1. α-Ga2O3 (R-3c): MACE-MPA-0 (machine-learned potential) unit cell volume (hexagonal axes, 30 atoms) 298.8 Å³
2. In3Mg (I4/mmm): r2SCAN+rVV10 unit cell volume 191.2 Å³, number of atoms in the cell 8
3. Fe6GeTe4Se4 (C222): r2SCAN meta-GGA unit cell volume 771.3 Å³, number of atoms in the cell 30, volume per atom 25.71 Å³
4. AlPt5P (P4/mmm): HSEsol unit cell volume (Z = 1) 101.7 Å³
5. NbB2 (P-3m1): DFT (PBEsol) unit cell volume 117.2 Å³, number of atoms in the cell 12
6. Tl3ClBr2 (P-3m1): r2SCAN meta-GGA unit cell volume 215.6 Å³, number of formula units Z 1
7. Cu3SmBa2O7 (Pmmm): r2SCAN meta-GGA unit cell volume (13 atoms) 174.7 Å³
8. Ga2ZnLa (R-3m): DFT (PBEsol) unit cell volume (hexagonal axes, Z = 3) 252.0 Å³